Calculated properties

| Formula | Space group | System | Functional | Calculated optical bandgap (E_g^opt) [eV] | observed |
|---|---|---|---|---|---|
| KI | Fm-3m | on the r2SCAN+rVV10 structure | G0W0 and the Bethe-Salpeter equation, for the lowest exciton, which may be dark or indirect | 5.93 | band gap 6.07 eV (NaCl structure) |